[r2SCAN+rVV10] C6H6LiNO4 (P21/c): isochoric specific heat at 298 K = 1.16 J/(g K)